Calculated properties

r2SCAN+rVV10 run on Na2MgHfTe4 (P2/m, No. 10) finished: electron DOS effective mass = 1.4 m₀, effective density of states at the conduction band edge at 300 K = 4.3e+19 cm^-3, spacing of the two lowest CBs = 1.08 eV, mh = 0.48 m₀, mh* (DOS) = 1.1 m₀, Nv at 300 K = 2.9e+19 cm^-3
r2SCAN+U run on Y2NiMnO6 (P21/c, No. 14), (010)-oriented surface, outermost layer O, subsurface O and Y finished: calculated Eg,surf = 1.20 eV
DFT-r2SCAN run on MoNiRu2 (P4/mmm, No. 123) finished: principal EFG component Vzz at the Mo site = -1.03 ×10²¹ V/m², Mo-site field-gradient asymmetry parameter = 0.00, magnitude of e²qQ/h at the Mo site = 0.548 MHz, highest nuclear quadrupole resonance frequency of molybdenum = 0.165 MHz, principal EFG component Vzz at the Ni site = -0.26 ×10²¹ V/m², Ni-site field-gradient asymmetry parameter = 0.00
r2SCAN+rVV10 run on C13H8N3O7Re (P-1) finished: minimum rhenium–carbon bond distance d_min = 1.89 Å
r2SCAN+rVV10 run on MgTe (F-43m), (210) surface, ending in half a plane of Mg over Te, from the bulk band edges finished: surface ionization potential = 6.99 eV
r2SCAN+U run on CaCu2F6 (C2/m, No. 12) finished: distance to the convex hull = 44 meV per atom, mass per unit volume = 3.87 g/cm³
r2SCAN with HSE06 band edges run on SrGa2O4 (P21/c), interstitial Ga, in the growth that favours it most (remark: further charges may be stable) finished: ΔEf(q = +3) with the Fermi energy at the VBM = -6.56 eV, ΔEf(q = +2) with the Fermi energy at the VBM = -3.25 eV, ΔEf(q = +1) with the Fermi energy at the VBM = -0.80 eV
HSE03 run on GaAlPAs (R3m) finished: calculated energy gap = 1.93 eV
DFT-r2SCAN run on Ag9GaSe6 (P213, No. 198) finished: Ag 4d orbital occupancy per atom = 9.8, occupied Ag 4d band center relative to the valence band maximum = -3.68 eV, Ga 4s orbital occupancy per atom = 1.0, occupied Ga 4s band center relative to the valence band maximum = -7.55 eV, Ga 4p orbital occupancy per atom = 1.8, Se 4p orbital occupancy per atom = 4.8
r2SCAN+U run on UCm3O7 (Cmcm) finished: M_tot = 0.00 μB per formula unit
DFT-PBEsol run on LaPd5P (P4/mmm) finished: lowest zone-centre optic mode frequency (negative when imaginary) = 76.57 cm⁻¹, phonon-limited in-plane resistivity ρab at 300 K = 34.33 μΩ cm, phonon resistivity ρph parallel to c at T = 300 K = 30.43 μΩ cm, electron-phonon coupling constant λ = 0.343, 300 K electron mean free path = 8.021 nm
r2SCAN+rVV10 with HSE06 band edges run on loellingite FeAs2(101) on a tetragonal Pb2ZrTiO6(110) [perovskite (100)] substrate finished: VBM of FeAs2 relative to Pb2ZrTiO6 = 1.86 eV
r2SCAN with HSE06 band edges run on Cu2SiSeS2 (Imm2, No. 44), N substituting for S, under the most favorable growth conditions for the defect (remark: further charges may be stable) finished: ΔEf(q = -1) with the Fermi energy at the VBM = 3.11 eV
r2SCAN with HSE06 band edges run on TiSn7O16 (Immm), interstitial Sn (remark: further charges may be stable) finished: trap depth Ec − Et (4+/3+) = 1.32 eV
MACE-MPA-0 (machine-learned potential) run on CuPt (P4/mmm) finished: lowest zone-centre optic mode frequency (negative when imaginary) = 148.0 cm⁻¹
r2SCAN + SOC run on MgCd4S5 (I-4), electrons finished: S at carrier concentration 1e+18 cm⁻³ and T = 300 K = -287 μV/K, S at carrier concentration 1e+19 cm⁻³ and T = 300 K = -116 μV/K, S at carrier concentration 1e+20 cm⁻³ and T = 300 K = -31 μV/K
r2SCAN+rVV10 shifted to the HSE06 gap run on C5H6CoO4 (P2/c, No. 13) finished: refractive index at 589 nm in a direction 38° from the a axis = 1.57, index of refraction along b at a wavelength of 589 nm = 1.63, RI at 589 nm (37° from the c axis) = 1.66
DFT-r2SCAN run on BaAg2Zn2 (I4/mmm), Ga substituting for Zn, 1 in 10 finished: average DOS within approximately ±0.4 eV of the Fermi level = 0.481 states/eV per atom
DFT-r2SCAN run on K3BiAs6Se12 (P-3, No. 147), under uniaxial strain of +2% in the [1-100] direction, other dimensions fixed finished: mean nearest-neighbour distance = 2.563 Å, shortest K nearest-neighbour distance = 3.301 Å, longest center-to-vertex distance in the K coordination polyhedron = 4.168 Å
r2SCAN+U+rVV10 and HSE06 run on K2MoOCl5 (Pnma, No. 62) finished: highest LO frequency of the IR-active modes = 1021 cm⁻¹
r2SCAN with HSE06 band edges run on Cu2InAlSe4 (I-4, No. 82), Sn substituting for In, under the most favorable growth conditions for the defect finished: defect formation enthalpy with the Fermi energy at midgap = 0.43 eV
DFT-PBEsol run on ZnSnF6 (R-3, No. 148) (remark: without LO-TO splitting) finished: highest-frequency Γ mode without LO–TO splitting = 596 cm⁻¹
DFT-r2SCAN run on Ti4NbC4 (I4/m, No. 87) (remark: metallic, and in good metals electrons carry most of the heat) finished: electron thermal conductivity ke at 300 K (WF law) = 23 W m⁻¹ K⁻¹, bulk-to-shear modulus ratio = 1.40, P-wave velocity VP = 9.01 km s⁻¹, transverse speed of sound = 5.45 km s⁻¹, mean acoustic wave velocity = 6.03 km s⁻¹, Debye temperature = 795 K, minimum lattice thermal conductivity = 2.2 W m⁻¹ K⁻¹
r2SCAN+U and HSE06 run on LaFeF6 (Fm-3m, No. 225) finished: band center of the strongest IR absorption = 445 cm⁻¹, integrated IR intensity (strongest peak) = 2687 km/mol, combined IR intensity of all vibrational modes = 3433 km/mol, highest LO frequency of the IR-active modes = 599 cm⁻¹
r2SCANh run on monoclinic Li2ZrO3 (C2/c, No. 15) finished: formation energy = -2.98 eV per atom [experiment: formation enthalpy -1760.2 kJ/mol (298.15 K)]
DFT-r2SCAN run on Ag2ScGaSe2Te2 (C2, No. 5) finished: hole conductivity effective mass (directional harmonic mean) = 0.680 m₀
r2SCAN+rVV10 run on Eu4Bi3 (I-43d, No. 220) finished: minimum europium–bismuth bond distance d_min = 3.28 Å
r2SCAN+rVV10 run on C5H4N2O5Pb (P21/c), (001) surface, ending in H (out of PbH2O) over H (out of PbH2O), O (out of CO2N), H (out of CHON), CON (out of CHON), C3O, CON (out of CO2N), H, PbHO (out of PbH2O), PbHO (out of PbH2O) and H, from the bulk band edges finished: surface ionization potential = 5.84 eV
rev-vdW-DF2 run on Li2TeCl6 (P-31c, No. 163) finished: V/N = 23.4 Å^3/atom
DFT-r2SCAN run on InGaTe (P3m1) finished: formation energy = -0.19 eV per atom
DFT-r2SCAN run on Zn2Te3O8 (C2/c) finished: highest LO frequency of the IR-active modes = 761 cm⁻¹
DFT-r2SCAN run on Pd7Ag (Fm-3m) finished: bulk modulus K = 170 GPa